DFT results

compound & space group & method & remark & result \\
\hline
tetragonal Ir$_2$VW & P4/mmm, no. 123 & DFT (PBEsol) & - & unit cell volume 56.45 Å³; number of formula units Z 1; volume per atom 14.11 Å³ \\
orthorhombic ZnBaO$_2$ & Cmcm, no. 63 & rigid-ion Morse (force field) & - & volume of the conventional unit cell 247.8 Å³; number of atoms in the cell 16 \\
orthorhombic MnNiO$_2$ & Pnnm, no. 58 & r²SCAN+U & - & unit cell volume (8 atoms) 80.88 Å³ \\
rhombohedral La$_2$Ge$_2$Se & R$\bar{3}$m, no. 166 & DFT (PBEsol) & - & cell volume V (hexagonal axes) 374.7 Å³; number of atoms in the cell 15 \\
CuAu-type GaInP$_2$ & - & DFT-LDA & - & cell volume V 88.94 Å³; number of formula units Z 1 \\
YFe4Sn6 & I-42m & r2SCAN meta-GGA & - & cell volume (22 atoms) 451.3 Å³ \\
ZnMnTc2O6 & R3 & r²SCAN+U & - & unit cell volume (hexagonal axes) 325.5 Å³; number of atoms in the cell 30 \\
orthorhombic Ni$_8$VNb & Pmmm, no. 47 & DFT (PBEsol) & - & cell volume V (10 atoms) 112.4 Å³ \\
rhombohedral AuYSe$_2$ & R$\bar{3}$m, no. 166 & r²SCAN+rVV10 & - & unit cell volume (hexagonal axes, 12 atoms) 357.1 Å³ \\
monoclinic TiZrGe$_2$ & P2/m, no. 10 & PET-OMat-S (machine-learned potential) & - & conventional cell volume 71.19 Å³; number of formula units Z 1 \\
triclinic SnGeO$_2$ & P$\bar{1}$, no. 2 & vdW-DF3-opt2 & - & volume of the conventional unit cell 143.8 Å³; number of formula units Z 2 \\
rhombohedral Ti$_2$Hf$_2$N$_3$ & R3m, no. 160 & DFT (PBEsol) & - & unit cell volume (hexagonal axes) 245.9 Å³; number of atoms in the cell 21 \\
GaB2P3 & P3m1 & PET-OMAD-S (machine-learned potential) & doubtful: the cell isn't fully relaxed & conventional cell volume 84.49 Å³; number of atoms in the cell 6 \\
LaIrGaN & P4/nmm & HSE03 & - & volume of the conventional unit cell (Z = 2) 139.8 Å³ \\
monoclinic Hf$_2$GeSi$_3$ & C2, no. 5 & PET-OMat-S (machine-learned potential) & - & cell volume V 200.1 Å³; number of formula units Z 2 \\
tetragonal Al$_4$GaP$_5$ & I$\bar{4}$, no. 82 & DFT (PBEsol) & - & unit-cell volume 408.0 Å³; number of atoms in the cell 20 \\
monoclinic SnSi$_2$Ge$_3$ & Cm, no. 8 & MACE-MPA-0 (machine-learned potential) & - & unit cell volume (Z = 4) 575.2 Å³ \\
monoclinic AgAsO$_2$ & C2, no. 5 & r2SCAN meta-GGA & - & unit cell volume 266.9 Å³; number of atoms in the cell 16 \\
W3S5Te & Cm & rev-vdW-DF2 & - & unit cell volume 350.4 Å³; number of atoms in the cell 18; volume per atom 19.47 Å³ \\
C10H14O4Pt & P-1 & rVV10 & - & unit cell volume 265.6 Å³; number of atoms in the cell 29 \\
tetragonal HfTiCN & P4/mmm, no. 123 & r2SCAN meta-GGA & - & cell volume 43.83 Å³; number of formula units Z 1 \\
Co & Fm-3m & DFT (PBEsol) & - & cell volume V (4 atoms) 41.73 Å³ \\
LiNiAl2 & Fm-3m & DFT-LDA & - & conventional cell volume 193.0 Å³; number of formula units Z 4; volume per atom 12.06 Å³ \\
cubic In$_4$AsN$_3$ & P$\bar{4}$3m, no. 215 & DFT (PBE) & - & cell volume (Z = 1) 151.1 Å³ \\
C10H24Cu2N4O8 & P-1 & DFT-LDA & not the ground state; doubtful & unit-cell volume (Z = 1) 363.3 Å³ \\
Hg2STe & R3m & DFT (PBE) & - & unit cell volume (hexagonal axes) 385.5 Å³; number of atoms in the cell 12; volume per atom 32.12 Å³ \\
monoclinic CoZnPt$_2$O$_4$ & P2/m, no. 10 & DFT (PBE) & - & unit cell volume (Z = 1) 89.44 Å³ \\
monoclinic ReLi$_3$N$_3$ & P2$_1$/c, no. 14 & r2SCAN meta-GGA & - & cell volume 324.2 Å³; number of formula units Z 4 \\
trigonal Sc$_2$NiSbO$_6$ & P$\bar{3}$1m, no. 162 & r²SCAN+U+rVV10 & - & cell volume 122.4 Å³; number of formula units Z 1 \\
LiRuGe & Cmcm & r2SCAN meta-GGA & - & cell volume (Z = 4) 159.1 Å³ \\
monoclinic AlNiKF$_6$ & C2/m, no. 12 & r²SCAN+rVV10 & - & unit-cell volume 242.3 Å³; number of atoms in the cell 18 \\
SrAg2In & Pmma & r2SCAN meta-GGA & - & unit-cell volume 200.3 Å³; number of formula units Z 2 \\